First-principles data

* hexagonal AlBP2 in P-6m2: PBEsol+D3(BJ) (remark: doubtful: it relaxed to a cell whose proportions differ from the given one's by over 8%) volume of the unit cell (Z = 1) 68.51 Å³, volume per atom 17.13 Å³
* tetragonal YPd2Al9 intermetallic in I41/amd: r2SCAN volume of the unit cell 804.0 Å³, number of atoms in the cell 48
* tetragonal LaMg4Al2 intermetallic in P42/mnm: r2SCAN volume of the unit cell (Z = 2) 330.8 Å³
* V5Ge3 in I4/mcm: vdW-DF-cx volume of the unit cell 430.4 Å³, number of atoms in the cell 32
* β-indium monoselenide: r2SCAN+D3(BJ) volume of the unit cell (Z = 4) 237.5 Å³, volume per atom 29.69 Å³
* tetragonal YTaN2O in P4mm: LAK volume of the unit cell 72.63 Å³, number of atoms in the cell 5, volume per atom 14.53 Å³
* tetragonal Nb5V2 intermetallic in I4/mmm: r2SCAN volume of the unit cell 238.0 Å³, number of atoms in the cell 14, volume per atom 17.00 Å³
* In2Te3 in R-3c: PBEsol volume of the unit cell (hexagonal axes) 950.5 Å³, number of atoms in the cell 30
* orthorhombic cesium rubidium telluride (CsRb5Te3) in Pnma: PBEsol volume of the unit cell 1684 Å³, number of atoms in the cell 36, volume per atom 46.77 Å³
* In2GaAlP4 in I-4: PBEsol volume of the unit cell 361.5 Å³, number of formula units Z 2
* SnSi3Ge4 in P-43m: r2SCAN volume of the unit cell 184.4 Å³, number of formula units Z 1
* tetragonal Y2W intermetallic in I4/mmm: r2SCAN+SOC volume of the unit cell 159.2 Å³, number of formula units Z 2
* monoclinic In3GaAs3P in Cm: r2SCAN volume of the unit cell 420.3 Å³, number of formula units Z 2
* orthorhombic WMoSiGe3 in Amm2: r2SCAN volume of the unit cell (12 atoms) 175.8 Å³
* CaYCuSi in F-43m: r2SCAN volume of the unit cell (Z = 4) 345.1 Å³
* monoclinic LaNi8 intermetallic in C2/m: r2SCAN volume of the unit cell (36 atoms) 472.7 Å³